r²SCAN+rVV10 run on C9H18N2O2 (#2) finished: E_hull = 70 meV/atom, atomization energy per atom = 4.41 eV per atom, crystal density = 1.25 g/cc
r²SCAN+U run on F6GaMnTl (#149) finished: E_hull = 22 meV/atom, crystal density = 4.86 g/cc, spin-orbit-corrected formation energy per atom = -2.706 eV per atom
r²SCAN+rVV10 run on AgBr6NaTh (#102) finished: E_hull = 42 meV/atom, atomization energy per atom = 3.73 eV per atom, crystal density = 4.78 g/cc, spin-orbit-corrected formation energy per atom = -1.550 eV per atom
r²SCAN+rVV10 run on C18H28N4O8 (#2) finished: E_hull = 124 meV/atom, atomization energy per atom = 4.67 eV per atom, crystal density = 1.40 g/cc
r²SCAN+rVV10 run on GeS5Sr4 (#79) finished: E_hull = 69 meV/atom, atomization energy per atom = 4.73 eV per atom, crystal density = 3.69 g/cc
r²SCAN+rVV10 run on AgKS3Th (#63) finished: E_hull = 0.0 meV/atom, atomization energy per atom = 4.90 eV per atom, crystal density = 5.14 g/cc, spin-orbit-corrected formation energy per atom = -1.617 eV per atom
r²SCAN+rVV10 run on C10H4F2O2S (#62) finished: E_hull = 377 meV/atom, atomization energy per atom = 5.37 eV per atom, crystal density = 1.81 g/cc
r2SCAN run on paranatrolite (Na2Al2Si3O10·3H2O) finished: E_hull = 28 meV/atom, atomization energy per atom = 5.16 eV per atom, crystal density = 2.29 g/cc [expt.: Na2Al2Si3O10(H2O)3 (paranatrolite): density = 2.2 g/cm³ (calculated from X-ray cell)]
r²SCAN+U run on MoO12Tl2W3 (#12) finished: E_hull = 29 meV/atom, crystal density = 7.52 g/cc
r²SCAN+rVV10 run on In2S3 (#44) finished: E_hull = 69 meV/atom, atomization energy per atom = 3.61 eV per atom, crystal density = 4.18 g/cc [expt.: In2S3 (I41/amd): cohesive energy = 3.45 eV per atom (heats of formation), density = 4.63 g/cm³]
r²SCAN+U run on Br6LiTlU (#163) finished: E_hull = 16 meV/atom, crystal density = 4.80 g/cc
r²SCAN+rVV10 run on Cl8H2KU (#2) finished: E_hull = 19 meV/atom, atomization energy per atom = 3.45 eV per atom, crystal density = 2.83 g/cc, spin-orbit-corrected formation energy per atom = -1.618 eV per atom
r2SCAN run on Ba3HfO9Ti2 (#164) finished: E_hull = 8 meV/atom, atomization energy per atom = 6.64 eV per atom, crystal density = 6.90 g/cc, spin-orbit-corrected formation energy per atom = -3.482 eV per atom
r2SCAN run on AcHgIO6 (#149) finished: E_hull = 0.0 meV/atom, atomization energy per atom = 3.82 eV per atom, crystal density = 7.64 g/cc, spin-orbit-corrected formation energy per atom = -1.329 eV per atom
r2SCAN run on B8 BeSe finished: E_hull = 565 meV/atom, atomization energy per atom = 3.54 eV per atom, crystal density = 4.92 g/cc [expt.: BeSe (F-43m): cohesive energy = 725 kJ/mol (heats of formation); BeSe (sphalerite, F-43m): density = 4.315 g/cm³]
r²SCAN+rVV10 run on LaRbS4Si (#62) finished: E_hull = 0.0 meV/atom, atomization energy per atom = 4.89 eV per atom, crystal density = 3.42 g/cc [expt.: LaRbS4Si (orthorhombic): density = 3.358 g/cm³ (single crystal, X-ray density)]
r2SCAN run on Ac2HfMgS6 (#14) finished: E_hull = 0.0 meV/atom, atomization energy per atom = 5.48 eV per atom, crystal density = 5.93 g/cc, spin-orbit-corrected formation energy per atom = -2.193 eV per atom
r2SCAN run on Au6Ba12Bi (#204) finished: E_hull = 40 meV/atom, atomization energy per atom = 3.13 eV per atom, crystal density = 6.43 g/cc, spin-orbit-corrected formation energy per atom = -0.643 eV per atom
r²SCAN+U run on Br8Li6Ni (#225) finished: E_hull = 8 meV/atom, crystal density = 3.79 g/cc
r²SCAN+rVV10 run on RaSe6Sr5 (#12) finished: E_hull = 22 meV/atom, atomization energy per atom = 4.64 eV per atom, crystal density = 4.93 g/cc, spin-orbit-corrected formation energy per atom = -2.343 eV per atom
r²SCAN+rVV10 run on Na2SnSiS4 (Pmn21) finished: E_hull = 47 meV/atom, atomization energy per atom = 3.83 eV per atom, crystal density = 2.78 g/cc, spin-orbit-corrected formation energy per atom = -0.975 eV per atom
r²SCAN+rVV10 run on Rb2S6ThU (#14) finished: E_hull = 70 meV/atom, atomization energy per atom = 4.94 eV per atom, crystal density = 4.78 g/cc, spin-orbit-corrected formation energy per atom = -1.708 eV per atom
r2SCAN run on AuCs3Sn4 (#59) finished: E_hull = 0.0 meV/atom, atomization energy per atom = 2.74 eV per atom, crystal density = 5.07 g/cc, spin-orbit-corrected formation energy per atom = -0.425 eV per atom
r²SCAN+rVV10 run on Ba2MgBr6 (P21/c) finished: E_hull = 7 meV/atom, atomization energy per atom = 3.95 eV per atom, crystal density = 4.49 g/cc
r²SCAN+U+rVV10 run on Cl6InRbV (#163) finished: E_hull = 13 meV/atom, crystal density = 2.92 g/cc
r²SCAN+U run on Rb3CaMn2F9 (P-3m1) finished: E_hull = 1 meV/atom, crystal density = 3.99 g/cc
r2SCAN run on CsO6Se2Sm (#15) (remark: 4f levels left out) finished: E_hull = 0.0 meV/atom, crystal density = 5.08 g/cc
r²SCAN+rVV10 run on C15H18O2 (#2) finished: E_hull = 145 meV/atom, atomization energy per atom = 4.83 eV per atom, crystal density = 1.22 g/cc
r²SCAN+U run on F6TaV (#166) finished: E_hull = 82 meV/atom, crystal density = 4.37 g/cc, spin-orbit-corrected formation energy per atom = -3.164 eV per atom
r²SCAN+rVV10 run on C15H13Cl2NO2 (P-1) finished: E_hull = 249 meV/atom, atomization energy per atom = 4.99 eV per atom, crystal density = 1.57 g/cc
r2SCAN run on BaCu2F2S2Sr (#99) finished: E_hull = 8 meV/atom, atomization energy per atom = 4.70 eV per atom, crystal density = 5.28 g/cc
r²SCAN+rVV10 run on C6H13N3O11P2Zn2 (P-1) finished: E_hull = 101 meV/atom, atomization energy per atom = 4.62 eV per atom, crystal density = 2.34 g/cc